We ran r²SCAN on VZr2NbO8 in Cmm2, orthorhombic and found that its cell volume V (24 atoms) is 287.3 Å³. We ran MACE-MPA-0 (machine-learned potential) on Tl2O6BrCl in R3m, rhombohedral (remark: doubtful: it relaxed to a cell whose proportions differ from the given one's by over 8%) and found that its volume of the conventional unit cell (hexagonal axes) is 601.2 Å³ and its number of formula units Z is 3. When PdCoSi4 in R-3m, rhombohedral is calculated with GGA-PBEsol, the unit cell volume (hexagonal axes) is 504.8 Å³ and the number of atoms in the cell is 36. We ran r²SCAN on Y3Sc2 in R-3m, rhombohedral and found that its volume of the conventional unit cell (hexagonal axes) is 446.3 Å³ and its number of atoms in the cell is 15. When ordered SrHf0.5Ti0.5O3 in Fm-3m, cubic is calculated with GGA-PBEsol, the conventional cell volume (40 atoms) is 510.3 Å³. When MoIrCuAl6 in I4mm, tetragonal is calculated with PET-MAD-S 1.6 (machine-learned potential), the cell volume (Z = 2) is 307.4 Å³ and the volume per atom is 17.08 Å³. We ran SevenNet-0 (machine-learned potential) on LaPdGa2Ge in Imm2, orthorhombic and found that its unit cell volume is 201.1 Å³ and its number of atoms in the cell is 10. We ran HSE06+D3 on TeSe2 in C2, monoclinic and found that its unit-cell volume is 182.4 Å³ and its number of atoms in the cell is 6. We ran r²SCAN+rVV10 on LiMgAs in F-43m, cubic and found that its unit-cell volume (Z = 4) is 232.3 Å³. When Lu4Ta3Os9 in Pm-3m, cubic is calculated with r²SCAN, the cell volume (Z = 1) is 269.0 Å³. When Au4AgSn in C2/m, monoclinic is calculated with SevenNet-0 (machine-learned potential), the conventional cell volume (12 atoms) is 229.5 Å³. When LiAl2S3I in Cm is calculated with GGA-PBEsol, the cell volume V (14 atoms) is 325.4 Å³. We ran r²SCAN on Tl2GaF5 in Cmcm, orthorhombic and found that its volume of the conventional unit cell is 604.2 Å³ and its number of formula units Z is 4. We ran PET-MAD-S 1.6 (machine-learned potential) on Mg7In in Fm-3m, cubic and found that its unit-cell volume (Z = 4) is 725.3 Å³. When ordered Zn0.5Cd0.5CN2 in P2/m, monoclinic is calculated with r²SCAN, the conventional cell volume is 95.31 Å³ and the number of atoms in the cell is 8. When CaSn2Bi in P4/mmm, tetragonal is calculated with r²SCAN, the volume of the unit cell (4 atoms) is 112.7 Å³. We ran PBE+D3(BJ) on Lu2GaAlO6 in C2/m and found that its unit cell volume is 222.6 Å³, its number of formula units Z is 2 and its volume per atom is 11.13 Å³. When Mg2Ag3Ga in P2/m is calculated with r²SCAN, the unit cell volume is 209.8 Å³ and the number of atoms in the cell is 12. When Ir3AgCu2Al2 in Pmmm, orthorhombic is calculated with GGA-PBEsol, the volume of the unit cell (Z = 1) is 107.0 Å³. We ran MACE-MPA-0 (machine-learned potential) on Zr6Co4AgAu in I4/mmm and found that its unit-cell volume (Z = 2) is 421.8 Å³. When LiB4 in Cmmm is calculated with r²SCAN, the unit cell volume is 743.2 Å³ and the number of formula units Z is 16. When ordered BaSrTiTe3.5Se0.5 in P1, triclinic is calculated with r²SCAN, the unit-cell volume (14 atoms) is 514.1 Å³. When LiAg2H6 in P321, trigonal is calculated with SevenNet-0 (machine-learned potential) (remark: doubtful: it relaxed to a cell whose proportions differ from the given one's by over 8%), the unit cell volume (Z = 1) is 86.83 Å³. When FeIrTa2O8 in Imm2, orthorhombic is calculated with r²SCAN+U, the unit-cell volume is 270.2 Å³ and the number of atoms in the cell is 24. When C14 ScMn2 in P63/mmc is calculated with LAK, the cell volume (Z = 4) is 225.6 Å³. We ran r²SCAN on Fe2P-type palladium silicide and found that its conventional cell volume (9 atoms) is 127.0 Å³ and its volume per atom is 14.11 Å³. When vacancy-ordered double perovskite rubidium hexachlorotitanate is calculated with HSEsol, the volume of the unit cell (Z = 4) is 979.6 Å³. We ran r²SCAN on GaAlO2 in Ima2, orthorhombic and found that its cell volume V is 202.9 Å³, its number of formula units Z is 4 and its volume per atom is 12.68 Å³. When Mg2Te3O in P2_1, monoclinic is calculated with LDA, the volume of the conventional unit cell (12 atoms) is 299.1 Å³ and the volume per atom is 24.92 Å³. We ran PET-OMAD-S (machine-learned potential) on Zr3ScSb2 in P-4m2, tetragonal and found that its cell volume V (Z = 1) is 131.3 Å³. When YMn2O4 in R-3m, rhombohedral is calculated with GGA-PBE, the cell volume (hexagonal axes, 42 atoms) is 542.3 Å³. When Mn3Pb in P4mm, tetragonal is calculated with MACE-MPA-0 (machine-learned potential) (remark: doubtful), the volume of the conventional unit cell (4 atoms) is 64.78 Å³.